Computed values

r2SCAN + spin-orbit coupling gives CaCuBi (P6_3/mmc) (remark: The undoped crystal's own electrons and holes change the coefficient by 10 μV/K or more up to 10²⁰ per cm³ at 300 K, up to 10²⁰ at 600 K and up to 10²⁰ at 900 K, and the second set's often at heavier doping and lower temperature too. Those values, of which some even have their sign reversed, hang on the overlap, and on giving electrons and holes the same relaxation time. r2SCAN can close a real gap) a undoped Seebeck coefficient (300 K) of -40 μV/K, a undoped Seebeck coefficient (600 K) of -51 μV/K and a undoped Seebeck coefficient (900 K) of -50 μV/K. r²SCAN predicts that BaCa2Zn2Sn2 (R-3m) has a resistivity times mean free path along worst axis of 127 ×10⁻¹⁶ Ω m². r2SCAN+rVV10 and r2SCAN gives ordered MgTe0.75S0.25 (Pmm2) a strongest Raman line of 114 cm-1, a strongest Raman line percent of area of 22, a strongest Raman line efficiency of 67 ×10⁻⁹ per cm per sr, a total Raman efficiency of 310 ×10⁻⁹ per cm per sr and a mean electronic permittivity of 4.78. r2SCAN+rVV10 predicts that CuTi2SbO6 (P2_1/c) (remark: the magnetic order is undecided) has a net moment of 0.0 μB per atom. r²SCAN predicts that a small hole polaron in scheelite lanthanum orthoniobate has a trapping energy of 0.49 eV, a level above valence band of 1.55 eV and a distortion energy of 1.06 eV. r2SCAN + spin-orbit coupling predicts that LaCoAsN (P4/nmm) has an orbital moments (spins along c, Co) of 0.027 μB. r²SCAN predicts that Ti2N2S (Cmc21) (+1% uniaxial strain along [001]) has a volume of 18 Å³ per atom. r2SCAN+rVV10 predicts that PbTiO3 (C2/m) (remark: elastically unstable) has an elastic constant (C46) of 25.7 GPa. r2SCAN+rVV10 predicts that Cs2K2HgAs2 (R-3m) has a field gradient's asymmetry (Cs) of 0.00, a field gradient Vzz (K) of 2.86 ×10²¹ V/m² and a field gradient's asymmetry (K) of 0.00. r2SCAN+rVV10 predicts that Gd2PdAuSe5 (P-1) (remark: the magnetic order is undecided) has a largest atomic moment of 7.01 μB, a magnetisation of 0.00 T, a size of the spin polarisation at Fermi level of 0.00 % and a lead of parallel spins over the best other order of -2 meV per magnetic atom. HSE06 + spin-orbit coupling predicts that CB electrons in calcium dioxide (CaO2) (Immm) has a highest power factor over relaxation time (300 K) of 14 ×10¹⁰ W/(m K² s), a highest power factor over relaxation time (600 K) of 45 ×10¹⁰ W/(m K² s) and a highest power factor over relaxation time (900 K) of 77 ×10¹⁰ W/(m K² s). r2SCAN+rVV10 gives Ba2HgS3 (Pnma) a rms displacement along one axis at 0 K (Ba) of 0.040 Å, a rms displacement along one axis at 0 K (Hg) of 0.039 Å and a rms displacement along one axis at 0 K (S) of 0.056 Å. AM05 predicts that ordered Sr0.5Ca0.5AgP (P-3m1) has an energy of formation of -0.8 eV per atom. G0W0+BSE predicts that C7H4BrNO (P2_1) (at 2 GPa) has a binding energy of the lowest direct exciton of 0.939 eV, an energy of the lowest bright exciton of 3.975 eV and a refractive index at 589 nm with excitons of 1.922. r2SCAN+rVV10 predicts that benchrotrene (C9H6CrO3) (P2_1/m) has a bulk modulus of 13 GPa. HSE06 + spin-orbit coupling gives electrons in BaSrMgWO6 (F-43m) a Seebeck coefficient at 900 K (doping 1e+18 per cm³) of -793 μV/K, a Seebeck coefficient at 900 K (doping 1e+19 per cm³) of -594 μV/K, a Seebeck coefficient at 900 K (doping 1e+20 per cm³) of -396 μV/K and a Seebeck coefficient at 900 K (doping 1e+21 per cm³) of -201 μV/K. r2SCAN+rVV10 predicts that Li2BeGeSe4 (I-4) has a shear modulus of 21 GPa and a Young's modulus of 55 GPa. HSE06 predicts that the (001) face of BaLa2CoS5 (I4/mcm) (terminated by half a plane of S over BaCo, from the bulk band edges) has a surface electron affinity of 4.4 eV. r²SCAN predicts that ScTa3C4 (Pm-3m) has a volume of 11 Å³ per atom. HSE06 + spin-orbit coupling predicts that hole carriers in Ba2ScGaO5 (Imma) has a highest power factor over relaxation time (300 K) of 13 ×10¹⁰ W/(m K² s), a highest power factor over relaxation time (600 K) of 27 ×10¹⁰ W/(m K² s) and a highest power factor over relaxation time (900 K) of 33 ×10¹⁰ W/(m K² s). r²SCAN predicts that TiRh (P4/mmm) has a reflectance (450 nm) of 50 %, a reflectance (550 nm) of 47 %, a reflectance (633 nm) of 54 % and a reflectance (650 nm) of 55 %. r2SCAN+U predicts that NiAlF5 (Immm) has a mean spins with what they induce (Ni) of 2 μB. r²SCAN predicts that TaWMo6 (P4/mmm) has a shear modulus of 126 GPa, a Young's modulus of 327 GPa, a Poisson ratio of 0.30, a density of 12.3 g/cm³, a hydrostatic bulk modulus of 270 GPa and a universal anisotropy index of 0.22. r²SCAN predicts that the (101) surface of VPt (P4/mmm) (ending in VPt over VPt) has a tensile surface stress averaged over directions of 1.4 N/m.